First-principles data

BaMgO2 [P4/nmm], at 12 GPa by HSE06 -> dilatation ΔV/V -9.304 %
2L-HfZrS₆ by r²SCAN+rVV10 -> out-of-plane interlayer force constant per unit area 63.5 GPa/nm, interfacial shear stiffness 19.0 GPa/nm, vertical distance between the layers' facing surface atoms 3.034 Å
Nb₃S₅ [P1], p-type conduction by HSE06 + SOC -> thermopower at 900 K for a doping level of 1e+18 cm⁻³ 32 μV/K, thermopower at 900 K for a doping level of 1e+19 cm⁻³ 35 μV/K, thermopower at 900 K for a doping level of 1e+20 cm⁻³ 62 μV/K, thermopower at 900 K for a doping level of 1e+21 cm⁻³ 72 μV/K
Pb₄Se₃Te [I4/mmm], neutral hydrogen interstitial, 40-atom cell, chemical potentials of the pure elements by vdW-DF-cx (remark: doubtful: it includes the strain energy of another functional's geometry) -> ΔEf 0.95 eV
FeON [I4/mmm] by r2SCAN -> elastic constant C11 254 GPa, elastic constant C12 59.4 GPa, elastic constant C13 111 GPa, elastic constant C33 397 GPa, elastic constant C44 35.5 GPa, elastic constant C66 50.8 GPa
CuPd₃Sr₂Ge₄ [P-4m2] by r2SCAN -> bare Drude plasma energy 4.97 eV, minimum principal-axis bare plasma energy ħω_p,min 3.32 eV, first (lowest) plasmon energy 12.92 eV, localized surface plasmon resonance quality factor −ε1/ε2 at 633 nm 1.1, percentage of solar radiation absorbed by an opaque slab 32 %, visible light transmittance of a 10 nm film 44 %
Co(110) [Fm-3m] on top of RbSmO₂(10-14) [R-3m] by r²SCAN+rVV10 (remark: this method failed a lab check: work of separation) -> ideal work of separation 1.63 J m⁻²
Gd₆C₃Cl₅ [C2/m] by r2SCAN -> bare Drude plasma energy 1.51 eV, minimum principal-axis bare plasma energy ħω_p,min 0.20 eV, first (lowest) plasmon energy 0.90 eV, onset of interband transitions 1.09 eV, optical transparency window width ΔE above the plasmon 0.18 eV, percentage of solar radiation absorbed by an opaque slab 74 %
MgBe7C4 [P-43m] by SG4 -> bulk modulus B 185 GPa
Hf₂AsS₂ [R-3m] by r²SCAN+rVV10 -> real dielectric function ε1(633 nm) 1.5, imaginary relative permittivity (2nk) at 633 nm 7.6
Ca4(CN2)N2 [Pnma], electrons by HSE06 + SOC -> thermopower at 300 K for a doping level of 1e+18 cm⁻³ -416 μV/K, thermopower at 300 K for a doping level of 1e+19 cm⁻³ -224 μV/K, thermopower at 300 K for a doping level of 1e+20 cm⁻³ -78 μV/K
tetradymite (Bi2Te2S) [R-3m] by r²SCAN+rVV10 shifted to the HSE06 gap -> computed onset–gap separation (E_onset − E_gap) 0.42 eV, direct-transition absorption onset at α = 10 × 10⁴ cm⁻¹ 1.66 eV, α at 589 nm (direct transitions only) 32 per μm, theoretical maximum power conversion efficiency of a 0.5 μm thick solar cell from direct absorption 19.7 %